Calculated properties

NaPu4Br10 (I4/m)
functional: r2SCAN+U
energy above the convex hull: 0.0 meV atom⁻¹
density of states at the Fermi energy: 0.88 per eV per atom
Sommerfeld constant without mass enhancement: 31.0 mJ/(mol K²)
calculated density: 6.21 g/cm^3
DOS at the Fermi level (SOC included): 0.94 per eV per atom

Ca3RhCu (Pmmn)
functional: r2SCAN
energy above the convex hull: 48 meV atom⁻¹
cohesion energy: 3.34 eV per atom
density of states at the Fermi energy: 0.43 per eV per atom
Sommerfeld constant without mass enhancement: 5.05 mJ/(mol K²)
calculated density: 3.78 g/cm^3

Y2O2(O2) (C2/m), temperature: 300
functional: self-consistent phonons (a learned potential corrected by r2SCAN+rVV10, on DFT's structure as the potential relaxed it when warm)
vibrational entropy at 300 K from SCPH with an r2SCAN-corrected machine-learning potential: 111.6 J/(mol K)
SCPH stabilisation temperature with a machine-learned force field corrected to the r2SCAN level: 0.0 K
anharmonicity measure σ^A at 300 K without zero-point motion (SCPH, r2SCAN-corrected potential): 0.19

NiAg4Al5 (P3m1), -2% biaxial strain in the (0001) plane
functional: PBEsol+DMFT
linear specific heat coefficient γ: 8.74 mJ/(mol K²)

Ca3Rh7Ga2 (R-3m)
functional: r2SCAN
energy above the convex hull: 0.0 meV atom⁻¹
cohesion energy: 4.75 eV per atom
density of states at the Fermi energy: 0.37 per eV per atom
Sommerfeld constant without mass enhancement: 10.4 mJ/(mol K²)
calculated density: 7.87 g/cm^3

HoCr6Ge6 (Amm2)
functional: r2SCAN
density of states at the Fermi energy: 0.32 per eV per atom
Sommerfeld constant without mass enhancement: 9.8 mJ/(mol K²)
calculated density: 7.43 g/cm^3
M_tot (excl. 4f): 0.00 μB per formula unit

Sc4ZnGeC2 (P-6m2)
functional: r2SCAN
energy above the convex hull: 109 meV atom⁻¹
cohesion energy: 5.19 eV per atom
density of states at the Fermi energy: 0.25 per eV per atom
Sommerfeld constant without mass enhancement: 4.80 mJ/(mol K²)
calculated density: 4.21 g/cm^3

Zr6C4Sb (Cmcm)
functional: r2SCAN
energy above the convex hull: 10 meV atom⁻¹
cohesion energy: 7.05 eV per atom
density of states at the Fermi energy: 0.19 per eV per atom
Sommerfeld constant without mass enhancement: 4.8 mJ/(mol K²)
calculated density: 6.86 g/cm^3
formation energy per atom including spin-orbit coupling: -0.947 eV per atom

Y4Mg5Sn6 (Cmc21)
functional: r2SCAN
energy above the convex hull: 14 meV atom⁻¹
cohesion energy: 3.55 eV per atom
density of states at the Fermi energy: 0.10 per eV per atom
Sommerfeld constant without mass enhancement: 3.6 mJ/(mol K²)
calculated density: 5.01 g/cm^3
formation energy per atom including spin-orbit coupling: -0.574 eV per atom

MgB4O7 (Cmcm)
functional: r2SCAN
vibrational entropy at 50 K: 1 J/(mol K)
vibrational entropy at 100 K: 10 J/(mol K)
vibrational entropy at 200 K: 47 J/(mol K)
vibrational entropy at 298 K: 95 J/(mol K)
vibrational entropy at 600 K: 230 J/(mol K)
vibrational entropy at 1000 K: 362 J/(mol K)

Mg2Co3O8 (P63mc)
functional: r2SCAN+U
vibrational entropy at 50 K: 5 J/(mol K)
vibrational entropy at 100 K: 25 J/(mol K)
vibrational entropy at 200 K: 94 J/(mol K)
vibrational entropy at 298 K: 169 J/(mol K)
vibrational entropy at 600 K: 352 J/(mol K)
vibrational entropy at 1000 K: 507 J/(mol K)

Nb4P3 (Cmcm)
functional: r2SCAN
energy above the convex hull: 22 meV atom⁻¹
cohesion energy: 6.14 eV per atom
density of states at the Fermi energy: 0.44 per eV per atom
Sommerfeld constant without mass enhancement: 7.21 mJ/(mol K²)
calculated density: 6.87 g/cm^3